Simulation summary

HSE06+D3(BJ) gives GeSnS3Se (Pm, #6) a m_e* of 0.34 mₑ.
r2SCAN+rVV10 predicts that C4H6 (C2/m, #12) has a m_e* of 0.66 mₑ.